At the r2SCAN+rVV10 level, C$_{15}$H$_{15}$NO$_{5}$ (P$\bar{1}$) shows a field gradient Vzz (N) of -8.84 ×10²¹ V/m², a field gradient's asymmetry (N) of 0.06, a quadrupole coupling size (N) of 4.37 MHz and a highest NQR line (N) of 3.34 MHz.

According to r2SCAN meta-GGA, Cd$_{2}$OsC$_{6}$N$_{6}$ (P$\bar{3}$1m) has a field gradient Vzz (Cd) of 0.93 ×10²¹ V/m², a field gradient's asymmetry (Cd) of 0.00, a field gradient Vzz (N) of -5.09 ×10²¹ V/m² and a field gradient's asymmetry (N) of 0.16.

According to r2SCAN meta-GGA, Ca$_{6}$Si$_{2}$ON (Fm$\bar{3}$m) has a field gradient Vzz (Ca) of -6.92 ×10²¹ V/m², a field gradient's asymmetry (Ca) of 0.00, a quadrupole coupling size (Ca) of 6.83 MHz, a highest NQR line (Ca) of 1.46 MHz, a field gradient Vzz (Si) of 0.00 ×10²¹ V/m² and a field gradient Vzz (O) of 0.00 ×10²¹ V/m².

According to r2SCAN+rVV10, TaRbOBr$_{2}$Cl$_{2}$ (C2) has a field gradient Vzz (Br) of 20.4 ×10²¹ V/m², a field gradient's asymmetry (Br) of 0.40, a quadrupole coupling size (Br) of 153 MHz, a highest NQR line (Br) of 78.2 MHz, a field gradient Vzz (Cl) of 9.25 ×10²¹ V/m² and a field gradient's asymmetry (Cl) of 0.36.

According to r2SCAN+U+rVV10, CoTl$_{5}$Cl$_{8}$ (I$\bar{4}$m2) has a field gradient Vzz (Co) of 16.2 ×10²¹ V/m², a field gradient's asymmetry (Co) of 0.05, a quadrupole coupling size (Co) of 165 MHz and a highest NQR line (Co) of 35.2 MHz.

At the r2SCAN meta-GGA level, KGd2NbO6 (C2/m) shows a field gradient Vzz (K) of 2.52 ×10²¹ V/m², a field gradient's asymmetry (K) of 0.54, a quadrupole coupling size (K) of 3.68 MHz, a highest NQR line (K) of 1.93 MHz, a field gradient Vzz (Nb) of 8.82 ×10²¹ V/m² and a field gradient's asymmetry (Nb) of 0.02.

According to r2SCAN meta-GGA, ZnMn$_{4}$C$_{2}$As (P$\bar{6}$m2) has a field gradient Vzz (As) of -10.4 ×10²¹ V/m², a field gradient's asymmetry (As) of 0.00, a quadrupole coupling size (As) of 77.9 MHz and a highest NQR line (As) of 38.9 MHz.

According to r2SCAN+rVV10, InNa$_{3}$K$_{2}$Cl$_{6}$ (C2/m) has a field gradient Vzz (K) of -1.27 ×10²¹ V/m², a field gradient's asymmetry (K) of 0.00, a quadrupole coupling size (K) of 1.85 MHz, a highest NQR line (K) of 0.924 MHz, a field gradient Vzz (In) of -1.86 ×10²¹ V/m² and a field gradient's asymmetry (In) of 0.37.

At the r2SCAN meta-GGA level, VCu5Au6 (Immm) shows a field gradient Vzz (V) of 0.93 ×10²¹ V/m², a quadrupole coupling size (V) of 1.17 MHz and a highest NQR line (V) of 0.243 MHz.

At the r2SCAN meta-GGA level, AgHg2BS4 (Pmn21) shows a field gradient Vzz (Ag) of 4.13 ×10²¹ V/m², a field gradient's asymmetry (Ag) of 0.33 and a field gradient's asymmetry (B) of 0.96.

According to r2SCAN meta-GGA, Rh$_{5}$Ba$_{2}$B$_{4}$ (Fmmm) has a field gradient Vzz (Ba) of -19.1 ×10²¹ V/m², a field gradient's asymmetry (Ba) of 0.83, a quadrupole coupling size (Ba) of 109 MHz, a highest NQR line (Ba) of 60.6 MHz, a field gradient Vzz (B) of 0.55 ×10²¹ V/m² and a field gradient's asymmetry (B) of 0.58.

At the r2SCAN meta-GGA level, ZnPd$_{6}$ (R$\bar{3}$m) shows a field gradient Vzz (Zn) of -0.48 ×10²¹ V/m², a field gradient's asymmetry (Zn) of 0.00, a quadrupole coupling size (Zn) of 1.41 MHz and a highest NQR line (Zn) of 0.424 MHz.

At the r2SCAN+rVV10 level, C$_{5}$H$_{15}$Cl$_{2}$NPW (P$\bar{1}$) shows a field gradient Vzz (N) of 3.79 ×10²¹ V/m², a field gradient's asymmetry (N) of 0.49, a quadrupole coupling size (N) of 1.87 MHz, a highest NQR line (N) of 1.63 MHz, a field gradient Vzz (W) of 44.7 ×10²¹ V/m² and a field gradient's asymmetry (W) of 0.84.

According to r2SCAN meta-GGA, Pt$_{3}$RhTa (C2/c) has a field gradient Vzz (Ta) of 8.74 ×10²¹ V/m², a quadrupole coupling size (Ta) of 670 MHz, a highest NQR line (Ta) of 143 MHz, a field gradient Vzz (Rh) of -4.79 ×10²¹ V/m² and a field gradient's asymmetry (Rh) of 0.73.

According to r2SCAN meta-GGA, ZrSc$_{3}$B$_{8}$ (P6/mmm) has a field gradient Vzz (Zr) of 3.38 ×10²¹ V/m², a field gradient's asymmetry (Zr) of 0.00, a quadrupole coupling size (Zr) of 14.4 MHz and a highest NQR line (Zr) of 4.31 MHz.

At the r2SCAN meta-GGA level, Y2Au2Pb (P42/mnm) shows a field gradient Vzz (Pb) of 9.11 ×10²¹ V/m² and a field gradient's asymmetry (Pb) of 0.00.

According to r2SCAN meta-GGA, Ru$_{2}$TlO$_{8}$ (C2/m) has a field gradient Vzz (Tl) of 6.51 ×10²¹ V/m², a field gradient's asymmetry (Tl) of 0.38, a field gradient Vzz (Ru) of -2.77 ×10²¹ V/m², a field gradient's asymmetry (Ru) of 0.66, a quadrupole coupling size (Ru) of 30.8 MHz and a highest NQR line (Ru) of 8.62 MHz.

At the r2SCAN meta-GGA level, CoMgLa$_{4}$ (F$\bar{4}$3m) shows a field gradient Vzz (Mg) of -0.09 ×10²¹ V/m², a field gradient's asymmetry (Mg) of 0.00, a quadrupole coupling size (Mg) of 0.426 MHz, a highest NQR line (Mg) of 0.128 MHz, a field gradient Vzz (Co) of 4.94 ×10²¹ V/m² and a field gradient's asymmetry (Co) of 0.00.

According to r2SCAN meta-GGA, In$_{3}$Cu$_{2}$Ca$_{3}$ (C2/m) has a field gradient Vzz (Cu) of 6.37 ×10²¹ V/m², a field gradient's asymmetry (Cu) of 0.56, a quadrupole coupling size (Cu) of 33.9 MHz and a highest NQR line (Cu) of 17.8 MHz.

According to r2SCAN+rVV10, BiMgBa$_{2}$Sb (Cmc2$_{1}$) has a field gradient Vzz (Mg) of -0.63 ×10²¹ V/m², a field gradient's asymmetry (Mg) of 0.84, a quadrupole coupling size (Mg) of 3.03 MHz, a highest NQR line (Mg) of 0.823 MHz, a field gradient Vzz (Bi) of -22.8 ×10²¹ V/m² and a field gradient's asymmetry (Bi) of 0.26.

According to r2SCAN+rVV10, Na$_{2}$TiO$_{6}$H$_{6}$ (R$\bar{3}$) has a field gradient Vzz (H) of 4.26 ×10²¹ V/m², a field gradient's asymmetry (H) of 0.04, a quadrupole coupling size (H) of 0.294 MHz and a highest NQR line (H) of 0.224 MHz.

At the r2SCAN+U level, Pd$_{4}$Co$_{3}$CaO$_{12}$ (Im$\bar{3}$) shows a field gradient Vzz (Ca) of 0.00 ×10²¹ V/m², a field gradient Vzz (Co) of -5.93 ×10²¹ V/m², a field gradient's asymmetry (Co) of 0.36, a quadrupole coupling size (Co) of 60.2 MHz, a highest NQR line (Co) of 12.7 MHz and a field gradient Vzz (O) of -13.9 ×10²¹ V/m².

At the r2SCAN meta-GGA level, Al$_{5}$Pt$_{3}$Ba (Cmcm) shows a field gradient Vzz (Ba) of 1.08 ×10²¹ V/m², a quadrupole coupling size (Ba) of 6.16 MHz and a highest NQR line (Ba) of 3.16 MHz.

At the r2SCAN meta-GGA level, Gd2RuO6 (C2/c) shows a field gradient Vzz (Ru) of -18.2 ×10²¹ V/m², a field gradient's asymmetry (Ru) of 0.83, a quadrupole coupling size (Ru) of 202 MHz and a highest NQR line (Ru) of 54.9 MHz.

At the r2SCAN meta-GGA level, MoTaAgO$_{6}$ (P$\bar{3}$1c) shows a field gradient Vzz (Mo) of 0.36 ×10²¹ V/m², a field gradient's asymmetry (Mo) of 0.00, a quadrupole coupling size (Mo) of 0.193 MHz, a highest NQR line (Mo) of 0.058 MHz, a field gradient Vzz (O) of 2.55 ×10²¹ V/m² and a field gradient's asymmetry (O) of 0.30.

At the r2SCAN+rVV10 level, PtLaSb (P6$_{3}$/mmc) shows a field gradient Vzz (Sb) of -14.8 ×10²¹ V/m², a field gradient's asymmetry (Sb) of 0.00, a quadrupole coupling size (Sb) of 194 MHz and a highest NQR line (Sb) of 58.3 MHz.

According to r2SCAN meta-GGA, Ti2NH (P3m1) has a field gradient Vzz (N) of 0.08 ×10²¹ V/m², a field gradient's asymmetry (N) of 0.00, a quadrupole coupling size (N) of 0.038 MHz, a highest NQR line (N) of 0.029 MHz, a field gradient Vzz (H) of 0.34 ×10²¹ V/m² and a field gradient's asymmetry (H) of 0.00.

At the r2SCAN meta-GGA level, AlRu$_{5}$Zr$_{4}$ (P4/mmm) shows a field gradient Vzz (Al) of -1.40 ×10²¹ V/m², a field gradient's asymmetry (Al) of 0.00, a quadrupole coupling size (Al) of 4.98 MHz and a highest NQR line (Al) of 1.49 MHz.

At the r2SCAN meta-GGA level, Ga$_{3}$Pd$_{12}$Nb (P4/mmm) shows a field gradient Vzz (Nb) of 0.71 ×10²¹ V/m², a field gradient's asymmetry (Nb) of 0.00, a quadrupole coupling size (Nb) of 5.51 MHz and a highest NQR line (Nb) of 0.919 MHz.

According to r2SCAN meta-GGA, YKGe$_{2}$O$_{6}$ (C2/c) has a field gradient Vzz (Ge) of -9.19 ×10²¹ V/m², a field gradient's asymmetry (Ge) of 0.15, a quadrupole coupling size (Ge) of 43.5 MHz and a highest NQR line (Ge) of 7.24 MHz.

According to r2SCAN+rVV10, C$_{7}$H$_{4}$OBr$_{2}$ (P2$_{1}$/m) has a field gradient Vzz (O) of -16.7 ×10²¹ V/m², a field gradient's asymmetry (O) of 0.07, a quadrupole coupling size (O) of 10.3 MHz, a highest NQR line (O) of 3.09 MHz, a field gradient Vzz (Br) of 73.9 ×10²¹ V/m² and a field gradient's asymmetry (Br) of 0.20.

According to r2SCAN meta-GGA, AgTbSe$_{2}$ (I4$_{1}$md) has a field gradient Vzz (Ag) of 3.51 ×10²¹ V/m² and a field gradient's asymmetry (Ag) of 0.34.